Computed values

| crystal | space group | system | method | remark | result |
|---|---|---|---|---|---|
| Bi2HfIn | R-3m, no. 166 | - | r2SCAN+rVV10 | - | quadrupole coupling size (In) 209 MHz; highest NQR line (In) 34.8 MHz; field gradient Vzz (Bi) -71.3 ×10²¹ V/m²; field gradient's asymmetry (Bi) 0.00; quadrupole coupling size (Bi) 728 MHz; highest NQR line (Bi) 121 MHz |
| F6InPdRb | C2, no. 5 | - | r²SCAN | - | hole mass (at 18° from a) 18 m_e; hole mass (along b) 37 m_e |
| Ag4La5Rh | P4/mmm, no. 123 | - | r²SCAN | - | colour CIELAB (L*) 76; colour CIELAB (a*) -6; colour CIELAB (b*) 4; colour CIELAB (C*) 7 |
| Br2CuFRb | P2_1/m, no. 11 | - | r2SCAN+rVV10 | - | nearest neighbours (Cu–F) 1.84 Å; nearest neighbours (Cu–Br) 2.34 Å; nearest neighbours (Rb–F) 2.69 Å |
| AsLiO6Pu | P-1, no. 2 | - | r²SCAN | - | net moment 0.22 μB per atom |
| Ag5Si | C2/m | - | GGA-PBEsol | - | volume 16.3 Å³ per atom |
| B2 RuSi (211) surface | - | - | GGA-PBEsol | - | surface energy 2.25 J/m² |
| CdLaRbTe3 | Cmcm, no. 63 | - | HSE | - | calculated band gap 2.38 eV |
| Cl6MnNb | C2/c, no. 15 | - | r2SCAN+U+rVV10 shifted to the HSE06 gap | - | refractive index at 589 nm (along b) 1.58; refractive index at 589 nm (at 20° from a) 1.79; refractive index at 589 nm (at 20° from c) 1.93 |
| Cu2HgSiTe2Se2 | C2 | Hg vacancy | r2SCAN+rVV10 with HSE06 band edges | further charges may be stable | transition level above valence band (-1/-2) 0.12 eV; transition level below conduction band (-1/-2) 0.71 eV |
| LaMg(100) on a WP2(010) substrate | - | - | r2SCAN+rVV10 | - | work of separation 3.11 J/m²; shortest distance across 2.60 Å; contact potential -2.53 eV |
| O6V5 | C2/m, no. 12 | - | HSE | - | volume 10.1 Å³ per atom |
| Ba4Mn3O12Y | R-3m, no. 166 | - | r2SCAN+U | - | mean phonon frequency 303 cm-1; Debye temperature of the mean phonon frequency 582 K; widest phonon gap 104 cm-1; zero point energy 56.4 meV/atom; isochoric specific heat at 298 K 0.407 J/(g K) |
| Ga2O7V2 | C2/c, no. 15 | - | r2SCAN+U | - | energy above hull 77 meV/atom; density 4.48 g/cm³ |
| CaLa2Pd | Pnma | - | HSE | - | density of states within about 0.4 eV of the Fermi level 0.856 states/eV per atom |
| Li2NiO2 | P-3m1, no. 164 | spiral magnetic structure, 120° turn angle | HSE | - | calculated band gap 4.94 eV |
| orthorhombic ZnGeN2 | Pna21 | Ge vacancy | r2SCAN with HSE06 band edges | further charges may be stable | unpaired electrons (charge +4) 0.00; unpaired electrons (charge +3) 1; unpaired electrons (charge +2) 0.00; unpaired electrons (charge +1) 1; unpaired electrons (charge 0) 0.00; unpaired electrons (charge -2) 2 |
| Ga6Mn6Y | Imm2, no. 44 | - | r²SCAN | - | mean Bader charge (Y) 1.64 e; mean Bader charge (Mn) 0.14 e; mean Bader charge (Ga) -0.42 e |
| AuC2Hf4S | P-6m2, no. 187 | N on the C site, 1/8 substitution | GGA-PBEsol | - | density of states within about 0.4 eV of the Fermi level 0.415 states/eV per atom |
| Cl2CoO6Se2Sr2 | P2_1/c, no. 14 | - | HSE | - | sizes of the largest moments within atomic spheres (Co) 2.63 μB |
| Ag2Cl6Cs2Mn | C2/m, no. 12 | - | r2SCAN+U+rVV10 | - | electron density of states mass 0.43 m_e; effective density of conduction states at 300 K 7e+18 per cm³; distance to the next conduction band of its spin 0.92 eV; hole mass 3.9 m_e; hole density of states mass 5.2 m_e; effective density of valence states at 300 K 3e+20 per cm³ |
| B17Co11Mo55Ni17 glass | - | - | r²SCAN | a learned potential made the glass | harmonic heat capacity (100 K) 0.177 J/(g K); harmonic heat capacity (150 K) 0.238 J/(g K); harmonic heat capacity (200 K) 0.273 J/(g K); harmonic heat capacity (250 K) 0.294 J/(g K); harmonic heat capacity (300 K) 0.308 J/(g K); harmonic heat capacity (400 K) 0.325 J/(g K) |
| BaMgSiO4 | P63 | - | r²SCAN | - | field gradient Vzz (Mg) 0.88 ×10²¹ V/m²; field gradient's asymmetry (Mg) 0.85; quadrupole coupling size (Mg) 4.22 MHz; highest NQR line (Mg) 1.14 MHz; field gradient Vzz (Si) 0.71 ×10²¹ V/m²; field gradient's asymmetry (Si) 0.47 |
| LuCu4Al | Cmmm | - | r²SCAN | - | mean Bader charge (Lu) 1.67 e; mean Bader charge (Cu) -0.76 e; mean Bader charge (Al) 1.36 e |